Calculated properties

r²SCAN run on hexagonal Na3Sb (space group P63/mmc) finished: calculated energy band gap = 0.99 eV [measured: band gap = 1.1 eV (hexagonal, Na3As type, n-type)]
HSE06 run on Ba3 Ga1 N3 (space group C2/m) finished: calculated energy band gap = 1.93 eV
r²SCAN run on Cu1 Fe3 O11 Sr4 Y1 (space group I4mm) finished: calculated energy band gap = 0.09 eV
HSE06 run on Ag5 Al6 Au1 Sc6 (space group P3) finished: calculated energy band gap = 0.00 eV